{"compound": "ScPt2Zn2Ga2", "space_group": "R-3m", "method": "DFT (r2SCAN)", "maximum ρλ over the transport axes [×10⁻¹⁶ Ω m²]": 25.5}
{"compound": "Pd4Au3Bi2", "space_group": "C2/m", "method": "DFT (r2SCAN)", "density of states at the Fermi energy including spin-orbit interaction [per eV per atom]": 0.41}